MS2 run on ThCu2H2 (P6/mmm) finished: conventional cell volume (Z = 1) = 59.44 Å³
PBE+D3(BJ) run on NbSn2Se6 (No. 12) finished: conventional cell volume (Z = 2) = 439.6 Å³, volume per atom = 24.42 Å³
r2SCAN run on LaCrTeO6 (No. 163) finished: conventional cell volume = 240.8 Å³, number of formula units Z = 2
r2SCAN run on Ti3C (No. 70) finished: conventional cell volume = 932.5 Å³, number of atoms in the cell = 64